crystal, space group, theory, result
Ti2PtRhCu2Al2, P-4m2, PBEsol, unit cell volume 111.0 Å³; number of atoms in the cell 8; volume per atom 13.87 Å³
Na3VSSe3, R3m, PBEsol, "unit cell volume (hexagonal axes, 24 atoms) 1015 Å³"